Simulation summary

HSE06 + SOC predicts that orthorhombic Ba2MgP2 in Cmc2_1 has a ni at 900 K of 4.6e+15 cm⁻³. HSE06 + SOC gives Ag2HgSnTeS3 in Cm a ni at 600 K of 4.2e+16 cm⁻³ and a ni at 900 K of 7e+17 cm⁻³. HSE06 + SOC predicts that rock-salt InN in Fm-3m has a ni at 600 K of 6.5e+15 cm⁻³ and a ni at 900 K of 2.5e+17 cm⁻³. HSE06 + SOC gives monoclinic Ge5S4Se in C2/m a ni at 300 K of 1.4e+17 cm⁻³, a ni at 600 K of 2e+18 cm⁻³ and a ni at 900 K of 7.4e+18 cm⁻³. HSE06 + SOC predicts that B2 BaTe has a ni at 900 K of 1.2e+16 cm⁻³. r²SCAN + SOC predicts that α-FeP4 (remark: The undoped crystal's own electrons and holes change the coefficient by 10 μV/K or more up to 10¹⁸ per cm³ at 900 K, and the second set's often at heavier doping and lower temperature too. Those values hang on the gap, and on giving electrons and holes the same relaxation time. r2SCAN usually makes a gap too narrow) has a ni at 600 K of 2.1e+15 cm⁻³ and a ni at 900 K of 2.9e+17 cm⁻³. HSE06 + SOC predicts that AgIn3P2Te2 in P-4m2 has a ni at 300 K of 1.4e+13 cm⁻³, a ni at 600 K of 2.3e+16 cm⁻³ and a ni at 900 K of 4.1e+17 cm⁻³.